1. Hf6MnP2 (space group P-62m): r2SCAN with spin–orbit coupling orbital moment per Mn atom (M ∥ c) -0.046 Bohr magnetons, Mn orbital moment for magnetization along [120] -0.051 Bohr magnetons
2. Au1 Co1 P1 Sr1 (space group P4/nmm): r2SCAN with spin–orbit coupling orbital moment per Co atom (M ∥ c) 0.008 Bohr magnetons
3. Co3 Mo2 Rh3 (space group P-6m2): r2SCAN with spin–orbit coupling orbital moment per Co atom (M ∥ c) 0.075 Bohr magnetons, orbital moment per Rh atom (M ∥ c) 0.006 Bohr magnetons, m<sub>L</sub>(Co) with spins along the a direction 0.059 Bohr magnetons
4. Cu2NiPS4 (space group I-4): r2SCAN with spin–orbit coupling local orbital moment on Ni with [1 0.52 0] as the spin quantisation axis 0.046 Bohr magnetons, orbital moment per Ni atom (M ∥ c) 0.046 Bohr magnetons
5. Co9 Ti1 V2 (space group P4/mmm): r2SCAN with spin–orbit coupling orbital moment per Ti atom (M ∥ c) -0.010 Bohr magnetons, orbital moment per V atom (M ∥ c) -0.016 Bohr magnetons, m<sub>L</sub>(V) with spins along the a direction -0.016 Bohr magnetons
6. Ni1 Rh3 V2 (space group Cmmm): r2SCAN with spin–orbit coupling orbital moment per V atom (M ∥ c) -0.002 Bohr magnetons, orbital moment per Ni atom (M ∥ c) 0.023 Bohr magnetons, m<sub>L</sub>(V) with spins along the a direction -0.005 Bohr magnetons, m<sub>L</sub>(Ni) with spins along the a direction 0.019 Bohr magnetons
7. Fe1 Ir1 Ni1 Ta1 (space group Pmmm): r2SCAN with spin–orbit coupling orbital moment per Ir atom (M ∥ c) 0.025 Bohr magnetons
8. Rh2 Sr1 V1 (space group P4/mmm): r2SCAN with spin–orbit coupling m<sub>L</sub>(Rh) with spins along the a direction 0.003 Bohr magnetons
9. Be1 La3 S7 V1 (space group P6<sub>3</sub>): r2SCAN with spin–orbit coupling orbital moment per V atom (M ∥ c) -0.031 Bohr magnetons
10. Bi2 V1 Zr6 (space group P-62m): r2SCAN with spin–orbit coupling orbital moment per V atom (M ∥ c) -0.023 Bohr magnetons, V orbital moment for magnetization along [210] -0.033 Bohr magnetons
11. Fe5 W1 (space group F-43m): r2SCAN with spin–orbit coupling m<sub>L</sub>(W) with spins along the a direction -0.010 Bohr magnetons
12. Hf4 Mn1 Ru3 (space group P4/mmm): r2SCAN with spin–orbit coupling m<sub>L</sub>(Mn) with spins along the a direction 0.007 Bohr magnetons
13. NbMnRh2 (space group Pmmn): r2SCAN with spin–orbit coupling orbital moment per Nb atom (M ∥ c) -0.008 Bohr magnetons, Nb orbital moment for magnetization along the b axis -0.005 Bohr magnetons, Rh orbital moment for magnetization along the b axis 0.002 Bohr magnetons
14. V2Ni9Cu (space group P4/mmm): r2SCAN with spin–orbit coupling orbital moment per V atom (M ∥ c) -0.003 Bohr magnetons, orbital moment per Cu atom (M ∥ c) 0.004 Bohr magnetons, m<sub>L</sub>(V) with spins along the a direction -0.001 Bohr magnetons, m<sub>L</sub>(Cu) with spins along the a direction 0.001 Bohr magnetons
15. Co1 Ni8 Sc3 (space group R3m): r2SCAN with spin–orbit coupling orbital moment per Co atom (M ∥ c) 0.080 Bohr magnetons, m<sub>L</sub>(Co) with spins along the a direction 0.079 Bohr magnetons
16. Mn2CoRu (space group P4/mmm): r2SCAN with spin–orbit coupling m<sub>L</sub>(Co) with spins along the a direction 0.042 Bohr magnetons
17. NiRh3Ga (space group Cmcm): r2SCAN with spin–orbit coupling orbital moment per Ni atom (M ∥ c) 0.043 Bohr magnetons, m<sub>L</sub>(Ni) with spins along the a direction 0.047 Bohr magnetons
18. C14 VBe2 (space group P63/mmc): r2SCAN with spin–orbit coupling orbital moment per V atom (M ∥ c) -0.010 Bohr magnetons, m<sub>L</sub>(V) with spins along the a direction -0.010 Bohr magnetons
19. Cr2 Se6 Ti1 (space group C2/m): r2SCAN with spin–orbit coupling Ti orbital moment for magnetization along the b axis 0.004 Bohr magnetons
20. VCu5Al2 (space group P4/mmm): r2SCAN with spin–orbit coupling orbital moment per V atom (M ∥ c) -0.010 Bohr magnetons, m<sub>L</sub>(V) with spins along the a direction -0.021 Bohr magnetons
21. Mn1 Rh4 (space group I4/m): r2SCAN with spin–orbit coupling orbital moment per Rh atom (M ∥ c) -0.006 Bohr magnetons, m<sub>L</sub>(Rh) with spins along the a direction -0.009 Bohr magnetons
22. B6 Cr1 Hf2 (space group P6/mmm): r2SCAN with spin–orbit coupling orbital moment per Cr atom (M ∥ c) 0.032 Bohr magnetons
23. Cr1 Mg14 O16 Zn1 (space group Pmmm): r2SCAN with spin–orbit coupling orbital moment per Cr atom (M ∥ c) -0.029 Bohr magnetons
24. B4 Cr1 V1 (space group Immm): r2SCAN with spin–orbit coupling m<sub>L</sub>(V) with spins along the a direction -0.008 Bohr magnetons, V orbital moment for magnetization along the b axis -0.008 Bohr magnetons
25. MgCrV3S8 (space group R3m): r2SCAN with spin–orbit coupling orbital moment per V atom (M ∥ c) -0.017 Bohr magnetons, m<sub>L</sub>(V) with spins along the a direction -0.021 Bohr magnetons
26. Co2 Pt1 Zr2 (space group P4/mbm): r2SCAN with spin–orbit coupling orbital moment per Co atom (M ∥ c) 0.045 Bohr magnetons, m<sub>L</sub>(Co) with spins along the a direction 0.053 Bohr magnetons
27. Co3 Ni1 Ti4 (space group R-3m): r2SCAN with spin–orbit coupling orbital moment per Ni atom (M ∥ c) 0.030 Bohr magnetons, m<sub>L</sub>(Ni) with spins along the a direction 0.030 Bohr magnetons
28. Cr1 O7 Sb1 Sr3 (space group I4mm): r2SCAN with spin–orbit coupling orbital moment per Cr atom (M ∥ c) -0.023 Bohr magnetons, Cr orbital moment for magnetization along [110] -0.027 Bohr magnetons
29. As4 Ca2 Pd3 Ti1 (space group P-4m2): r2SCAN with spin–orbit coupling orbital moment per Ti atom (M ∥ c) 0.001 Bohr magnetons
30. Al2 Fe1 Mo1 (space group P4/mmm): r2SCAN with spin–orbit coupling orbital moment per Mo atom (M ∥ c) -0.009 Bohr magnetons
31. B1 C1 Co1 Sc1 (space group P4/nmm): r2SCAN with spin–orbit coupling orbital moment per Co atom (M ∥ c) 0.056 Bohr magnetons, m<sub>L</sub>(Co) with spins along the a direction 0.046 Bohr magnetons
32. TiFePtGa (space group F-43m): r2SCAN with spin–orbit coupling orbital moment per Pt atom (M ∥ c) 0.025 Bohr magnetons